Computed values

Crystal & Symmetry & Method & Remark & Net moment per formula unit [μB] \\
\hline
Ir2CeGe2 & P4/nmm, No. 129 & r²SCAN & the magnetic order is undecided & 0.81 \\
Al2Mn3Ge & Cmmm, No. 65 & r²SCAN & other calculations of this phase find no net moment & 7.87 \\
vanadium arsenide (VAs) & I41md, No. 109 & r²SCAN+rVV10 & the magnetic order is undecided & 0.00 \\
NbSiO4 & I41/amd, No. 141 & r²SCAN+rVV10 & - & 0.00 \\
BeZrC & P63/mmc, No. 194 & GGA-PBE & - & 0.00 \\
Pt5Si2 & I4/m, No. 87 & r²SCAN & - & 0.00 \\
Tl2CuPdCl6 & I4/mmm & r²SCAN & - & 0.58 \\
LiGdRhSb & F-43m & r²SCAN & - & 0.00 \\